According to r2SCAN, the sodium bismuth tantalum oxide NaBi5Ta4O18 [Cm] has a computed band gap of 3.42 eV. At the r2SCAN+SOC level, electrons in ZnGaAlTe3Se [P1] shows a Seebeck coefficient at 900 K and a carrier concentration of 1e+18 cm⁻³ of -582 μV/K, a Seebeck coefficient at 900 K and a carrier concentration of 1e+19 cm⁻³ of -387 μV/K, a Seebeck coefficient at 900 K and a carrier concentration of 1e+20 cm⁻³ of -213 μV/K and a Seebeck coefficient at 900 K and a carrier concentration of 1e+21 cm⁻³ of -104 μV/K. At the r2SCAN+rVV10 level, amorphous Sn63Zn20Al17 oxide (remark: a learned potential made the glass) shows a harmonic heat capacity at 100 K of 0.170 J g⁻¹ K⁻¹, a harmonic heat capacity at 150 K of 0.257 J g⁻¹ K⁻¹, a harmonic heat capacity at 200 K of 0.326 J g⁻¹ K⁻¹, a harmonic heat capacity at 250 K of 0.379 J g⁻¹ K⁻¹, a harmonic heat capacity at room temperature of 0.418 J g⁻¹ K⁻¹ and a harmonic heat capacity at 400 K of 0.469 J g⁻¹ K⁻¹. At the HSE06 level, a missing molybdenum atom in molybdenum sulfoselenide [P-3m1] shows a (-1/0) thermodynamic transition level above the valence band edge of 0.33 eV, a (-1/0) thermodynamic transition level below the conduction band edge of 0.93 eV, a (-2/-1) thermodynamic transition level above the valence band edge of 1.01 eV and a (-2/-1) thermodynamic transition level below the conduction band edge of 0.26 eV. At the r2SCAN+U level, SrMgFe(PO4)2 [P-1] shows a formation energy of -2.78 eV/atom. At the r2SCAN level, Sr2Au3P [Pmm2] shows a computed band gap with SOC of 0.00 eV. At the HSE06 level, Fe2F5·2H2O [C2/c] shows a computed band gap of 1.43 eV. At the r2SCAN+SOC level, KNbPSe5 [C2/m] shows a valence-band spin-splitting energy of 0.00 meV, a spin-splitting coefficient αVB of 0.00 eV Å, a spin splitting ΔCB of 0.00 meV and a spin-splitting parameter α of the conduction band of 0.00 eV Å.